Simulation summary

TiMoTe3F in P3m1 was studied in r²SCAN+rVV10, where its magnetization M equals 0.17 μB per atom.
Ce2Sc2Si2C in I4/mmm, #139 was studied in DFT-r2SCAN, where its magnetization M equals 0.29 μB per atom.
Within r²SCAN+rVV10, Al8O7Cl8 in Cmm2, #35 is found to have a magnetization M of 0.00 μB per atom.
Within DFT-r2SCAN, Sc3Te in P4/mmm, #123 is found to have a magnetization M of 0.01 μB per atom.
Within DFT-r2SCAN, BaSr2 in R-3m is found to have a magnetization M of 0.01 μB per atom.
SrBe13 in Fm-3c, #226 was studied in DFT-r2SCAN, where its magnetization M equals 0.00 μB per atom.
wolframite-type NiMoO4 in P2/c (at 5 GPa) was studied in PBEsol+U, where its magnetization M equals 0.33 μB per atom.
AgGa2S4 in P-42m, #111 was studied in DFT-r2SCAN, where its magnetization M equals 0.06 μB per atom.